Yb2VF8 in P-1 / r2SCAN+U / nearest neighbours (V–F) 1.88 Å / nearest neighbours (Yb–F) 2.20 Å
Cu4Y3Si4 in Immm / r²SCAN / plasma energy 3.1 eV / root mean square Fermi speed 0.57 ×10⁶ m/s / coupling weighted logarithmic mean phonon energy 20 meV / coupling weighted root mean square phonon energy 25 meV / lambda times mean square phonon energy 100 meV² / phonon energy below which half of lambda lies 20 meV
PtLaSi in P-6m2 / r²SCAN / states at the Fermi level per eV per atom of its element (La 5d) 0.62 / states at the Fermi level per eV per atom of its element (La 4f) 0.091 / states at the Fermi level per eV per atom of its element (Pt 5d) 0.36 / states at the Fermi level per eV per atom of its element (Si 3p) 0.71
SiO2 in P6222, holes / HSE06+SOC / Seebeck coefficient at 900 K (doping 1e+18 per cm³) 874 μV/K / Seebeck coefficient at 900 K (doping 1e+19 per cm³) 676 μV/K / Seebeck coefficient at 900 K (doping 1e+20 per cm³) 478 μV/K / Seebeck coefficient at 900 K (doping 1e+21 per cm³) 279 μV/K
Pt2KS3 in R-3m / r²SCAN / bulk modulus 37 GPa
MnAsO4 in P2_1/c, temp. 600 K / r2SCAN+U / lattice thermal conductivity within one 100 nm grain (a) 2.0 W/(m K) / lattice thermal conductivity within one 100 nm grain (b) 1.9 W/(m K) / lattice thermal conductivity within one 100 nm grain (c) 2.1 W/(m K)
SnP4O11 in P-1 / r²SCAN / mean Bader charge (Sn) 1.64 e / mean Bader charge (P) 3.87 e / mean Bader charge (O) -1.56 e
CuLaBaSe3 in Pnma / r2SCAN+rVV10 / electrons per atom (filled shells, Ba 5p) 6.0 / band centre from the valence band top (filled shells, Ba 5p) -12.84 eV / electrons per atom (filled shells, La 5d) 1.9 / electrons per atom (filled shells, La 4f) 0.2 / band centre from the valence band top (filled shells, La 4f) -1.33 eV / electrons per atom (filled shells, Cu 3d) 9.8
ZrSeS in P3m1, electrons as charge carriers / r2SCAN+SOC (remark: The undoped crystal's own electrons and holes change the coefficient by 10 μV/K or more up to 10¹⁹ per cm³ at 900 K, and the second set's often at heavier doping and lower temperature too. Those values hang on the gap, and on giving electrons and holes the same relaxation time. r2SCAN usually makes a gap too narrow. HSE06 gives these bands a gap of 1.19 eV) / Seebeck coefficient at 300 K (doping 1e+18 per cm³) -591 μV/K / Seebeck coefficient at 300 K (doping 1e+19 per cm³) -394 μV/K / Seebeck coefficient at 300 K (doping 1e+20 per cm³) -207 μV/K / Seebeck coefficient at 300 K (doping 1e+21 per cm³) -80 μV/K
Sn3SeS2 in Pnma, (100) surface / r2SCAN+rVV10 / surface energy 0.3 J/m²
SnZn3Zr2 in Fmmm / r²SCAN / states at the Fermi level 0.35 per eV per atom
ZrNiSe2 in P2/m / r²SCAN / sunlight absorbed by an opaque piece 54 % / daylight through a 10 nm film 34 % / width of hyperbolic range 0.00 eV / mean interband ε2 from 800 to 2500 nm 23